Simulation summary

We ran the study of a defect (r2SCAN, against HSE06's band edges) on interstitial S in LaBiO4 (C2/c) and found that its defect formation energy E_f (EF at midgap, most favorable chemical potentials) is 4.75 eV and its midgap interstitial formation energy E_form relative to the elemental phase is -2.60 eV. We ran DFT-r2SCAN on NaLi3GeO4 (I41/a) and found that its Na-site Vzz is 0.52 ×10²¹ V/m², its EFG asymmetry parameter η at the Na site is 0.84, its unsigned quadrupole coupling constant (QCC) of Na is 1.31 MHz, its highest ν_NQR(Na) is 0.728 MHz, its Ge-site Vzz is 2.70 ×10²¹ V/m² and its EFG asymmetry parameter η at the Ge site is 0.43.